r²SCAN+rVV10 with HSE06 band edges predicts that the silica (001) [I-42d]/yttrium nitride (100) interface has a valence offset (film less substrate) of -3.35 eV and a conduction offset (film less substrate) of 3.41 eV. r²SCAN+rVV10 with HSE06 band edges predicts that the strontium pyrotantalate (010)/BST50 (100) [perovskite (110)] interface has a valence offset (film less substrate) of -0.84 eV and a conduction offset (film less substrate) of 0.21 eV. r²SCAN+rVV10 with HSE06 band edges predicts that the magnesium tetraboride (001)/rhombohedral molybdenum disulfide (0001) interface, coincidence cell 2 has a valence offset (film less substrate) of 1.36 eV and a conduction offset (film less substrate) of 0.620 eV. r²SCAN+rVV10 with HSE06 band edges predicts that the tin telluride (100)/titanium dioxide (100) [P42/mnm] interface has a valence offset (film less substrate) of 3.42 eV and a conduction offset (film less substrate) of 0.297 eV.